Formula, Symmetry, Functional, Result
Ag2Ga2S3Te, P3m1, r²SCAN+D3(BJ), volume of the conventional unit cell 188.6 Å³; number of atoms in the cell 8
tetragonal NaLaVO₄, "I4mm, no. 107", r²SCAN+U, volume of the conventional unit cell 177.4 Å³; number of formula units Z 2
rhombohedral Y₂Cu₉Al₈, "R3̄m, no. 166", r2SCAN, "volume of the conventional unit cell (hexagonal axes, 57 atoms) 839.0 Å³"
monoclinic TaNb₃As₂Sb₂, "Cm, no. 8", PBE, volume of the conventional unit cell (16 atoms) 315.6 Å³
hexagonal ZrMoN₂, "P6̄m2, no. 187", PBEsol, volume of the conventional unit cell (4 atoms) 42.85 Å³
Ti4C3O, Cmmm, HSE06, volume of the conventional unit cell (16 atoms) 157.7 Å³; volume per atom 9.856 Å³
cubic TaNiSi, "F4̄3m, no. 216", PBEsol, volume of the conventional unit cell (Z = 4) 176.6 Å³; volume per atom 14.72 Å³
orthorhombic BaPt₃ZnAl₄, "Cmcm, no. 63", PBEsol, volume of the conventional unit cell 679.3 Å³; number of formula units Z 4